First-principles data

[r²SCAN+rVV10 with HSE06 band edges] AsS in #60, F(S), 8d site (0.13, 0.12, 0.45), growth conditions most favorable to the defect: defect formation energy at mid-gap = 0.90 eV
[r²SCAN with HSE06 band edges] BiScO3 in R3c, Pb on Bi's site, in the growth that favours it most: defect formation energy at mid-gap = -0.09 eV